Task: estimate the r²SCAN+SOC result for Ni2Rh6Pt (space group C2/m).
Answer: magneto-crystalline anisotropy energy density K_MCA 2.76 MJ/m³, magnetocrystalline energy 1.0 meV per magnetic atom, anisotropy field 17 T, magnetic hardness parameter κ 4.55, upper limit of the energy product 33 kJ/m³ and spin contribution to the magnetization 0.41 T

Q: What does r²SCAN+SOC give for WCr3Ni12 (space group P4/mmm, no. 123)?
A: The magneto-crystalline anisotropy energy density K_MCA is 0.38 MJ/m³, the magnetocrystalline energy is 0.14 meV per magnetic atom, the anisotropy field is 1.7 T, the magnetic hardness parameter κ is 1.24, the upper limit of the energy product is 62 kJ/m³ and the spin contribution to the magnetization is 0.56 T.

Q: What does r²SCAN+SOC give for VMoPt2 (space group P4/mmm, no. 123)?
A: The magneto-crystalline anisotropy energy density K_MCA is -2.87 MJ/m³, the magnetocrystalline energy is -0.53 meV per magnetic atom and the spin contribution to the magnetization is 0.08 T.

Task: estimate the r²SCAN+SOC result for Ni5Pt (space group Amm2).
Answer: magneto-crystalline anisotropy energy density K_MCA 1.44 MJ/m³, magnetocrystalline energy 0.12 meV per magnetic atom, anisotropy field 5.3 T, magnetic hardness parameter κ 1.96, upper limit of the energy product 94 kJ/m³ and spin contribution to the magnetization 0.69 T